First-principles data

With r²SCAN, we obtain for tetragonal BaPd$_{2}$SbAs (space group I4/mmm) an energy above the convex hull of 1 meV/atom, an atomization energy per atom of 3.99 eV/atom, an electronic density of states at the Fermi level N(E$_{F}$) of 0.39 per eV per atom, a γ$_{band}$ of 4.55 mJ/(mol K²), a ρ$_{calc}$ of 7.88 g/cc and a formation energy with SOC of -0.855 eV/atom.

Calculations on tetragonal La$_{2}$Pt$_{3}$AgSn$_{4}$ (space group P-4m2) with r²SCAN yield an energy above the convex hull of 18 meV/atom, an atomization energy per atom of 4.96 eV/atom, an electronic density of states at the Fermi level N(E$_{F}$) of 0.41 per eV per atom, a γ$_{band}$ of 9.7 mJ/(mol K²), a ρ$_{calc}$ of 10.42 g/cc and a formation energy with SOC of -0.858 eV/atom.